First-principles data

PBEsol+SOC run on NpAu2Ge2 in I4/mmm, #139 (remark: not the ground state) finished: net magnetic moment = 3.63 μB per formula unit